Crystal; Symmetry; Case; Theory; Result
α-Hg2Te2O7; -; -; HSE06; "theoretical least direct gap 3.09 eV; theoretical band gap with spin-orbit coupling 3.05 eV; theoretical least direct gap with spin-orbit coupling 3.05 eV"
Au2TaTi5; P-4m2, no. 115; -; HSE06; theoretical band gap 0.00 eV
Fe2CaNaTe4; P2/m, no. 10; -; r2SCAN; volume 26.9 Å³ per atom
high-temperature monoclinic bismuth orthophosphate; -; electrons as charge carriers; r2SCAN with spin–orbit coupling; "Seebeck coefficient at 900 K (doping 1e+18 per cm³) -800 μV/K; Seebeck coefficient at 900 K (doping 1e+19 per cm³) -601 μV/K; Seebeck coefficient at 900 K (doping 1e+20 per cm³) -403 μV/K; Seebeck coefficient at 900 K (doping 1e+21 per cm³) -205 μV/K"
GaAl4P5; Imm2; -; HSE06; magnetic moment 0.00 μB per atom
CaC8O4F4·4H2O; P2_1/m, no. 11; -; HSE06; "theoretical least direct gap 4.63 eV; theoretical band gap with spin-orbit coupling 4.56 eV"
MgBa2Cl6; P2_12_12_1, no. 19; -; r2SCAN+rVV10; theoretical band gap 5.61 eV
V2BaF7; P2_1/c, no. 14; -; HSE06; theoretical least direct gap 1.00 eV